DFT (r2SCAN) predicts that ScFeRu3Si3 (R-3m) has a net spin moment of 0.00 μB/atom. r²SCANh predicts that calcite lutetium orthoborate (R-3c) has a net spin moment of 0.00 μB/atom. DFT (r2SCAN) predicts that Zr2Fe3Ni (R-3m) has a net spin moment of 0.00 μB/atom. DFT (r2SCAN) gives IrF5 (iridium(V) fluoride) (C2/c) a net spin moment of 0.00 μB/atom. r²SCAN+D4 predicts that Ge2SbTe2 (Cm) has a net spin moment of 0.00 μB/atom. r²SCAN+rVV10 gives HfZrSiCl2 (P3m1) a net spin moment of 0.00 μB/atom. HSE06+D3 gives ScSn2TaO6 (R3) a net spin moment of 0.00 μB/atom. DFT (r2SCAN) gives YbZnSi (P-6m2) (remark: the magnetic order is undecided) a net spin moment of 0.09 μB/atom. r²SCAN+U predicts that orthorhombic lithium manganese dioxide has a net spin moment of 0.00 μB/atom. DFT (r2SCAN) gives FeReVO6 (P42nm) a net spin moment of 0.00 μB/atom. r²SCAN+rVV10 gives MgPb2As2 (P-3m1) a net spin moment of 0.00 μB/atom. DFT (r2SCAN) gives AcAlSi (C2/m) a net spin moment of 0.00 μB/atom. DFT (r2SCAN) predicts that Rb2La2Ti3O10 (I4/mmm) has a net spin moment of 0.00 μB/atom. r²SCAN+rVV10 predicts that NaLiMg2Cl6 (C2/m) has a net spin moment of 0.00 μB/atom. DFT (r2SCAN) predicts that ThRh3C (Pm-3m) has a net spin moment of 0.00 μB/atom. optB86b-vdW gives Cs2PtTe2 (Cmcm) a net spin moment of 0.00 μB/atom. DFT-PBE predicts that D022 VPd3 (I4/mmm) has a net spin moment of 0.00 μB/atom. r²SCAN+rVV10 predicts that Cs2KCoF6 (Fm-3m) has a net spin moment of 0.00 μB/atom. DFT (r2SCAN) predicts that ScNiGe (P6_3/mmc) has a net spin moment of 0.00 μB/atom. DFT (r2SCAN) predicts that La3Se4 (I-43d) has a net spin moment of 0.00 μB/atom. DFT (r2SCAN) gives LiSb3O8 (P21/c) a net spin moment of 0.00 μB/atom. DFT (r2SCAN) gives TcAs (Pnma) a net spin moment of 0.00 μB/atom. r²SCAN+D4 predicts that LaThO2(IO4) (Pc) has a net spin moment of 0.00 μB/atom. DFT (r2SCAN) predicts that Al(N3)3 (aluminium azide) (R-3) has a net spin moment of 0.00 μB/atom.